Crystal, Space group, Case, Functional, Remark, Result
La-Ir-Pd compound La3Ir7Pd2, C2/m, "Pt-on-Ir substitution (6-fold site), 1 in 21", r2SCAN, -, ΔE_sub -0.7 eV
P-43m Cu3TaTe4(100) on Pnma BiCuS2(001), -, -, r²SCAN+rVV10, -, minimum interfacial distance 2.40 Å
melt-quenched amorphous SrTiO3, -, "Nb-on-Ti substitution, mean over sites", HSE06, this method missed its lab check; a learned potential made the glass, "vertical defect level above Ev, charge state 0 to +1 2.74 eV; vertical transition level (0 → +1), depth below the conduction band minimum 2.03 eV"
rubidium lithium dysprosium oxide RbLiDy2O4, Cmcm, -, r2SCAN, -, mh* (∥ c) 2.6 mₑ; hole mass along the a-axis 5.2 mₑ; hole effective mass along b 21 mₑ